Simulation summary

crystal	space group	case	theory	remark	result
MoSi<sub>4</sub>C<sub>5</sub>	P3m1	-	r²SCAN+SOC	-	density of states within about 0.2 eV of the Fermi energy 0.145 states/eV per atom
Sn<sub>5</sub>Ga<sub>3</sub>	Pmmm	-	DFT (LDA)	doubtful	density of states within about 0.2 eV of the Fermi energy 0.420 states/eV per atom
Al<sub>5</sub>Co<sub>4</sub>Nb	P4/mmm	-	BEEF-vdW	-	density of states within about 0.2 eV of the Fermi energy 0.551 states/eV per atom
AuCuNiSr	Pm	-	SCAN	-	density of states within about 0.2 eV of the Fermi energy 0.467 states/eV per atom
Zn<sub>4</sub>NiLa	P-6m2	-	DFT (PBEsol)	-	density of states within about 0.2 eV of the Fermi energy 0.567 states/eV per atom; Drude plasma energy ħω_p averaged over directions 4.446 eV; unscreened plasma energy in the basal plane 4.179 eV; ħω_p,c 4.937 eV; (ρλ)_avg over directions 12.95 10⁻¹⁶ Ω m²; in-plane ρ<sub>0</sub> × λ (⊥ c) 14.14 10⁻¹⁶ Ω m²
Ti2WB2	P4/mbm	-	DFT (r2SCAN)	-	density of states within about 0.2 eV of the Fermi energy 0.409 states/eV per atom; G<sub>Hill</sub> 178.4 GPa; polycrystalline Young's modulus (Hill) 428.8 GPa; c<sub>11</sub> 500.7 GPa; c<sub>12</sub> 126.0 GPa; c<sub>13</sub> 123.5 GPa
WVAsP	Pmn2<sub>1</sub>	(100) surface plane, t<sub>film</sub> = 9.8 Å	DFT (PBEsol)	-	density of states within about 0.2 eV of the Fermi energy 0.684 states/eV per atom
NbHf<sub>2</sub>VC<sub>4</sub>	C2/m	(010) surface plane, t<sub>film</sub> = 7.9 Å	optB88-vdW	-	density of states within about 0.2 eV of the Fermi energy 0.296 states/eV per atom
AlGa<sub>2</sub>Bi<sub>2</sub>Sb<sub>5</sub>	R3m	fixed In<sub>2</sub>Ga<sub>2</sub>AlSb<sub>5</sub> cell	MVS	-	density of states within about 0.2 eV of the Fermi energy 0.282 states/eV per atom
RhTi<sub>2</sub>	Fd-3m	-	DFT (r2SCAN)	-	density of states within about 0.2 eV of the Fermi energy 1.702 states/eV per atom
V<sub>3</sub>C<sub>2</sub>N	Immm	(001) plane strained biaxially by +0.5%	DFT (r2SCAN)	-	density of states within about 0.2 eV of the Fermi energy 0.618 states/eV per atom; ΔE vs. the undeformed cell 0.895 meV atom⁻¹; mean in-plane stress (negative in compression) 3.293 GPa
Fe<sub>4</sub>PdPt<sub>3</sub>	P4mm	-	DFT (r2SCAN)	-	density of states within about 0.2 eV of the Fermi energy 0.632 states/eV per atom; near-E<sub>F</sub> spin polarization -57.33 %; largest atomic spin magnetic moment 3.321 μ_B; μ<sub>orb</sub> of the most magnetic element 0.056 μ_B
AlZn<sub>3</sub>Y<sub>4</sub>	R-3m	(10-10) surface plane, t<sub>film</sub> = 7.2 Å	DFT (PBEsol)	-	density of states within about 0.2 eV of the Fermi energy 1.060 states/eV per atom
Bi<sub>4</sub>AgNi	P4/mmm	-	DFT (PBEsol)	-	density of states within about 0.2 eV of the Fermi energy 0.379 states/eV per atom
Ta2Nb2CrN5	I4mm	(110) surface, 6.5 Å film	r²SCAN+rVV10	not the ground state; doubtful	density of states within about 0.2 eV of the Fermi energy 0.373 states/eV per atom
MgSc<sub>2</sub>CSn	P4/mmm	-	optB86b-vdW	-	density of states within about 0.2 eV of the Fermi energy 0.143 states/eV per atom
RhFe<sub>2</sub>Ti	-	(110)-oriented slab, thickness of about 8 Å, with substitution of the outermost Fe by Mn	DFT (r2SCAN)	doubtful	density of states within about 0.2 eV of the Fermi energy 0.737 states/eV per atom; near-E<sub>F</sub> spin polarization -29.06 %; largest atomic spin magnetic moment 3.848 μ_B
Ag<sub>2</sub>Pd<sub>5</sub>Te	I4mm	uniaxial strain ∥ [001]: -1.2%	hybrid DFT (HSE06)	-	density of states within about 0.2 eV of the Fermi energy 0.255 states/eV per atom; ΔE vs. the undeformed cell 0.639 meV atom⁻¹; σ<sub>uniaxial</sub> (tensile > 0) -1.136 GPa
Ti2GaSi	P63/mmc	-	MS-PBEl	-	density of states within about 0.2 eV of the Fermi energy 0.566 states/eV per atom
HfCo<sub>2</sub>Si<sub>2</sub>	I4/mmm	-	DFT (r2SCAN)	-	density of states within about 0.2 eV of the Fermi energy 0.423 states/eV per atom
D019 Rh<sub>3</sub>Mo	P6<sub>3</sub>/mmc	-	OFR2	-	density of states within about 0.2 eV of the Fermi energy 0.815 states/eV per atom
Ba2MoO4	I4/mmm	(001) surface, 13.5 Å film	DFT (PBEsol)	-	density of states within about 0.2 eV of the Fermi energy 0.436 states/eV per atom
GaNb<sub>2</sub>C	R-3m	-	DFT (r2SCAN)	-	density of states within about 0.2 eV of the Fermi energy 0.433 states/eV per atom; ⟨v<sub>F</sub>⟩ 5.042 10⁵ m/s; Drude plasma energy ħω_p averaged over directions 4.970 eV; unscreened plasma energy in the basal plane 4.994 eV; ħω_p,c 4.919 eV; (ρλ)_avg over directions 11.95 10⁻¹⁶ Ω m²
Heusler InCu<sub>2</sub>Ti	-	-	DFT (PBEsol)	-	density of states within about 0.2 eV of the Fermi energy 0.482 states/eV per atom; ⟨v<sub>F</sub>⟩ 4.435 10⁵ m/s; G<sub>Hill</sub> 52.12 GPa; polycrystalline Young's modulus (Hill) 138.6 GPa; c<sub>11</sub> 164.9 GPa; c<sub>12</sub> 120.7 GPa